## Ge5TeSe4 (space group Cm)
G0W0 from r²SCAN (with r²SCAN's spin-orbit coupling added) results
computed lowest direct G₀W₀ quasiparticle gap including SOC: 0.83 eV
computed Eg,dir − Eg (G0W0+SOC): 0.26 eV

## Sc3GaO6 (space group Ia-3, no. 206)
G0W0 from r²SCAN (with r²SCAN's spin-orbit coupling added) results
computed lowest direct G₀W₀ quasiparticle gap including SOC: 4.97 eV
computed Eg,dir − Eg (G0W0+SOC): 0.00 eV

## MgGa2SiN4 (space group I-42m)
G0W0 from r²SCAN (with r²SCAN's spin-orbit coupling added) results
computed lowest direct G₀W₀ quasiparticle gap including SOC: 4.82 eV
computed Eg,dir − Eg (G0W0+SOC): 0.19 eV

## Ga2Sb4O9 (space group P-421c)
G0W0 from r²SCAN (with r²SCAN's spin-orbit coupling added) results
computed lowest direct G₀W₀ quasiparticle gap including SOC: 2.84 eV
computed Eg,dir − Eg (G0W0+SOC): 0.00 eV

## B-Nb2O5 (space group C2/c, no. 15)
G0W0 from r²SCAN (with r²SCAN's spin-orbit coupling added) results
computed lowest direct G₀W₀ quasiparticle gap including SOC: 4.40 eV
computed Eg,dir − Eg (G0W0+SOC): 0.15 eV